Simulation summary

intermetallic HfRuIn5 in P4/mmm by r2SCAN -> EFG Vzz (Hf) -7.75 ×10²¹ V/m², Hf-site field-gradient asymmetry parameter 0.00, Hf quadrupolar coupling magnitude 632 MHz, highest-frequency Hf NQR line 135 MHz, EFG Vzz (Ru) 2.13 ×10²¹ V/m², Ru-site field-gradient asymmetry parameter 0.00
barium platinum gold antimonide Ba3PtAu2Sb3 in R32 by HSE06 -> C33 76.51 GPa, C44 21.71 GPa, Poisson's ratio (Hill) 0.290, longitudinal wave speed cL in a polycrystal 3.285 km/s, transverse wave speed cT in a polycrystalline solid 1.787 km/s, Debye temperature from elastic constants 189.2 K
Sr2Sb2O2S3 in C2/m by PBEsol -> bulk modulus 49 GPa
AgInTeSe in Cc by r2SCAN+rVV10 -> Te 5s-band center vs. VBM (occupied states) -11.14 eV, Te 5p orbital occupancy per atom 4.5, Te 5p-band center vs. VBM (occupied states) -2.51 eV, Se 4p orbital occupancy per atom 4.7, Se 4p-band center vs. VBM (occupied states) -3.01 eV
intermetallic CrIrAl2 in Fm-3m by r2SCAN -> DOS at EF 0.33 per eV per atom
intermetallic Ta3Bi in P4/nmm by r2SCAN+rVV10 -> mass density 14.74 g/cc, energy above the convex hull of competing phases 27 meV per atom, E_coh 6.80 eV per atom, electronic density of states at the Fermi level N(EF) 0.73 per eV per atom
Mg2FeGaAl2O8 in C2221 by Boltzmann equation in r2SCAN+U -> relative contribution of phonon coherences to the lattice thermal conductivity at 300 K (BTE, r2SCAN+U) 2.86 %, mean relative phonon linewidth at 300 K (BTE, r2SCAN+U) 0.69 %
Ba(ClO3)2·H2O in C2/c, H vacancy by r2SCAN with HSE06 band edges -> ZPL position for electron capture by a center of charge 0 4.09 eV, Franck–Condon shift for electron capture at charge 0 1.51 eV, avg. phonon energy (e⁻ capture at q = 0) 82 meV, classical barrier for electron capture by multiphonon emission at a center of charge 0 1.10 eV, Eem (radiative e⁻ capture, initial charge 0) 2.58 eV, emission FWHM at 300 K for electron capture in charge state 0 0.87 eV